{"formula": "cubic VZn₇", "sg": "Fm3̄m", "xc": "PBEsol+DMFT", "Sommerfeld coefficient γ [mJ/(mol K²)]": 15.048}
{"formula": "orthorhombic AlRh₃Sc₂", "sg": "Cmmm", "xc": "DFT-r2SCAN", "energy above the ground-state hull [meV per atom]": 32, "atomisation energy per atom [eV/atom]": 5.76, "N(E_F) [per eV per atom]": 0.16, "Sommerfeld constant without mass enhancement [mJ/(mol K²)]": 2.28, "ρ [g/cm³]": 7.66}